La2Pd2In intermetallic (space group No. 127); r²SCAN; unit cell volume (10 atoms): 248.6 Å³
SrLaRh2In4 intermetallic (space group No. 38); r²SCAN; unit cell volume (16 atoms): 376.0 Å³
MgY2Ag intermetallic (space group No. 225); r²SCAN; unit cell volume (16 atoms): 410.4 Å³
Ta3VW2C3 (tantalum vanadium tungsten carbide) (space group No. 156); r²SCAN; unit cell volume: 115.8 Å³; number of atoms in the cell: 9; volume per atom: 12.87 Å³
Os7Ru2As6 (osmium ruthenium arsenide) (space group No. 146); GGA-PBEsol; unit cell volume (hexagonal axes, 45 atoms): 684.4 Å³; volume per atom: 15.21 Å³
CsVO2 (cesium vanadium oxide) (space group No. 62); r²SCAN+U; unit cell volume: 310.1 Å³; number of formula units Z: 4
Zr2ON2 (space group No. 62); r²SCAN; unit cell volume (Z = 4): 225.8 Å³
BeNi (space group Pm-3m); PET-OMAD-S (machine-learned potential); unit cell volume (Z = 1): 17.27 Å³
KScSeTe (space group R3m); MACE-MPA-0 (machine-learned potential); unit cell volume (hexagonal axes): 358.2 Å³; number of atoms in the cell: 12
Ca4Sb2O9 (space group No. 165); r²SCAN; unit cell volume (Z = 2): 408.0 Å³
MoRh2Cu intermetallic (space group No. 11); r²SCAN; unit cell volume: 544.4 Å³; number of formula units Z: 10
La2InO2 (space group I4/mmm); HSE06; unit cell volume (10 atoms): 247.5 Å³
Ba2GaSbO6 (space group No. 225); LDA; unit cell volume: 514.7 Å³; number of atoms in the cell: 40
InGa6P7 (space group I-4m2); r²SCAN; unit cell volume: 586.7 Å³; number of atoms in the cell: 28
AuGeSiP3 (space group No. 8); optB88-vdW; unit cell volume (12 atoms): 248.0 Å³
Ta2NbAsP2 (space group No. 38); r²SCAN; unit cell volume: 196.6 Å³; number of formula units Z: 2
ZrSe2 (space group P-3m1); PBE+D3(BJ); unit cell volume: 73.03 Å³; number of formula units Z: 1
Hf2AsTe2 (space group No. 12); BEEF-vdW; unit cell volume: 268.7 Å³; number of formula units Z: 2; volume per atom: 26.87 Å³
alpha-GeTe (space group No. 160); LDA; unit cell volume (hexagonal axes, 6 atoms): 156.4 Å³
Pb2Cr3As2O2 (space group No. 119); r²SCAN; unit cell volume (18 atoms): 310.3 Å³; volume per atom: 17.24 Å³
TiIr3O8 (titanium iridium oxide) (space group No. 12); GGA-PBEsol; unit cell volume: 252.5 Å³; number of atoms in the cell: 24; volume per atom: 10.52 Å³
La6FeAu2 intermetallic (space group No. 14); r²SCAN; unit cell volume: 562.0 Å³; number of atoms in the cell: 18
PaVO4F (space group C2/m); r²SCAN; unit cell volume: 426.7 Å³; number of atoms in the cell: 28; volume per atom: 15.24 Å³
HfNbSi2CGe3 (space group No. 8); HSE06; unit cell volume (Z = 2): 269.7 Å³
ZnMnAs (zinc manganese arsenide) (space group No. 129); r²SCAN; unit cell volume (Z = 2): 108.4 Å³
zinc-blende CdTe (space group F-43m); r²SCAN; unit cell volume: 280.1 Å³; number of formula units Z: 4
Cu2InBTe4 (space group No. 82); PET-MAD-S 1.6 (machine-learned potential); unit cell volume: 413.2 Å³; number of atoms in the cell: 16
LaY2Co4Ga2 intermetallic (space group No. 12); PET-OMat-S (machine-learned potential); unit cell volume (18 atoms): 328.9 Å³
UOsGa5 (space group P4/mmm); GGA-PBEsol; unit cell volume: 123.7 Å³; number of atoms in the cell: 7; volume per atom: 17.67 Å³
FeRh5Ga4 (space group P4/mmm); r²SCAN; unit cell volume (Z = 1): 134.8 Å³; volume per atom: 13.48 Å³
NiTh5O8 (nickel thorium oxide) (space group No. 164); r²SCAN; unit cell volume (Z = 1): 225.1 Å³
beta-TeO3; SOGGA11-X; unit cell volume (hexagonal axes, Z = 6): 273.1 Å³